Calculated properties

| formula | space group | functional | result |
|---|---|---|---|
| SrTlCl$_3$ | Cmcm, no. 63 | r²SCAN+rVV10 | Bader partial charge averaged over Tl sites 0.76 e; Bader partial charge averaged over Sr sites 1.62 e; Bader partial charge averaged over Cl sites -0.79 e |
| Ag$_2$TeSe$_2$S | Cc, no. 9 | r²SCAN+rVV10 | Bader partial charge averaged over Ag sites 0.40 e; Bader partial charge averaged over Te sites 0.93 e; Bader partial charge averaged over Se sites -0.52 e; Bader partial charge averaged over S sites -0.69 e |
| ZnNi$_7$P$_2$ | I4/mmm, no. 139 | r2SCAN | Bader partial charge averaged over Ni sites 0.06 e; Bader partial charge averaged over Zn sites 0.31 e; Bader partial charge averaged over P sites -0.35 e |
| PuPb$_3$O$_6$ | R-3, no. 148 | r²SCAN+U | Bader partial charge averaged over Pb sites 1.37 e; Bader partial charge averaged over Pu sites 2.68 e; Bader partial charge averaged over O sites -1.13 e |
| La$_4$SiN$_2$ | Cmcm, no. 63 | r2SCAN | Bader partial charge averaged over La sites 1.38 e; Bader partial charge averaged over Si sites -1.93 e; Bader partial charge averaged over N sites -1.80 e |
| Au$_3$NiTi$_8$ | P4/mmm, no. 123 | r2SCAN | Bader partial charge averaged over Ni sites -1.47 e; Bader partial charge averaged over Au sites -1.34 e |
| Ga$_3$CuNb$_2$ | P6$_3$/mmc, no. 194 | r2SCAN | Bader partial charge averaged over Nb sites 0.68 e; Bader partial charge averaged over Cu sites -0.46 e; Bader partial charge averaged over Ga sites -0.30 e |
| Li3Ca2TaSe6 | C2/m | r2SCAN | Bader partial charge averaged over Li sites 0.90 e; Bader partial charge averaged over Ca sites 1.48 e; Bader partial charge averaged over Ta sites 2.06 e; Bader partial charge averaged over Se sites -1.29 e |
| tetragonal potassium azide | - | r2SCAN | Bader partial charge averaged over K sites 0.86 e; Bader partial charge averaged over N sites -0.29 e |
| Mo$_6$Ta$_2$Ti | P-31m, no. 162 | r2SCAN | Bader partial charge averaged over Ti sites 1.13 e; Bader partial charge averaged over Ta sites 0.47 e; Bader partial charge averaged over Mo sites -0.35 e |
| Mn$_4$VZr | R3m, no. 160 | r2SCAN | Bader partial charge averaged over Zr sites 1.30 e; Bader partial charge averaged over V sites 0.58 e; Bader partial charge averaged over Mn sites -0.47 e |
| dimorphite (tetraarsenic trisulfide) | - | r²SCAN+rVV10 | Bader partial charge averaged over As sites 0.44 e; Bader partial charge averaged over S sites -0.59 e |